When RbK₅P₂ (P3m1, no. 156) is calculated with DFT-PBEsol, the unit-cell volume (8 atoms) is 279.8 Å³.
When Ni3Ag3Sn2 (R-3m) is calculated with DFT-PBEsol, the cell volume (hexagonal axes) is 371.4 Å³ and the number of atoms in the cell is 24.
We ran r2SCAN+rVV10 on α-CsReO₄ (I4₁/amd, no. 141) and found that its cell volume V is 493.4 Å³ and its number of formula units Z is 4.
We ran DFT (r2SCAN) on HfInGa2 (I-4m2) and found that its volume of the conventional unit cell is 922.6 Å³, its number of formula units Z is 12 and its volume per atom is 19.22 Å³.